Compound & Space group & Theory & Cell volume [Å³] & Number of atoms in the cell \\
\hline
tetragonal Ga$_3$BAs$_4$ & P$\bar{4}$m2, #115 & PBEsol & 161.2 & 8 \\